## Pt5Nd (11-21) surface (P6/mmm, no. 191)
BEEF-vdW, on RPBE's structures results
O adsorption energy (BEEF-vdW): 0.24 eV